formula & space group & system & method & r2SCAN logarithmically averaged phonon energy ħω_log, with the spin-orbit coupling correction if any [meV] & clean-limit λ$_{L}$ (r2SCAN, SOC-corrected where applicable) [nm] & coherence length ξ of the defect-free superconductor from r2SCAN, with any correction for spin-orbit interaction [nm] & relative width of the superconducting gap distribution on the Fermi surface in r2SCAN, with any spin-orbit coupling correction [%] & λ⟨ω²⟩ (r2SCAN, with any SOC correction) [meV²] \\
\hline
Zr3Al & Pm-3n & spin-orbit: if heavy & DFT-r2SCAN & 14.5 & 70 & 45 & 67 & 205 \\